DFT-r2SCAN predicts that AlY₄Sb (F-43m) has an electric field gradient (EFG) V_zz at aluminum nuclei of 2.42 ×10²¹ V/m², a η of the EFG at Al of 0.00, a magnitude of the Al quadrupole coupling constant of 8.60 MHz, a highest Al NQR frequency of 2.58 MHz, an electric field gradient (EFG) V_zz at antimony nuclei of -13.8 ×10²¹ V/m² and a η of the EFG at Sb of 0.00.
evGW@r²SCAN gives BiLi₃O₄ (I-43m) a theoretical energy band gap of 3.95 eV.
DFT-r2SCAN predicts that Ga₂Nb₃ (P4/mbm) has a free-carrier plasma frequency of 3.71 eV, an RMS Fermi velocity of 4.90 ×10⁵ m/s, a product of resistivity and mean free path of 18.2 ×10⁻¹⁶ Ω m², a minimum plasma energy ħω_p of 3.12 eV, a largest principal plasma frequency of 4.68 eV and a ρλ along the most favorable axis of 11.6 ×10⁻¹⁶ Ω m².
DFT-HSE06 predicts that a nearest-neighbor Ca(Al)–O(N) pair in w-AlN (remark: shallow levels aren't counted) has a most positive stable charge state of 1 e and a minimum stable defect charge q of 0 e.
DFT (LDA) gives Al₃FeMn₂ (P4/mmm) (+2% biaxial strain in the (001) plane) a mean density of states in a window of roughly ±0.4 eV centred on E_F of 0.990 states/eV per atom, a largest local magnetic moment (spin contribution) of 1.943 Bohr magnetons, an E_MCA (positive: easy axis, negative: easy plane) of 0.089 meV atom⁻¹, a magnetocrystalline anisotropy energy per unit volume (positive values favor an easy axis) of 1.155 MJ/m³ and an orbital moment m_orb of the most strongly magnetic element of 0.069 Bohr magnetons.
DFT-r2SCAN gives Ga₃Pt₄Sr₂Sb (P-4m2) a CIE L* of 84, an a* of -1, a CIE b* of 10 and a chroma C* of 10.
r²SCAN+rVV10 predicts that W2SeS3 (P-6m2) (at 600 K) has a median heat-carrier MFP of 150 nm, a median v_g of heat-carrying phonons of 2.8 km s⁻¹ and a median relaxation time τ of the heat carriers of 33 ps.
DFT-HSE06 gives neutral Zn(Ga) (next to 2 N) in Ga₂Zn₃Si₃N₈ (Cmm2) (32-atom cell, from the pure elements) (remark: doubtful: it includes the strain energy of another functional's geometry) a defect formation energy of 1.83 eV.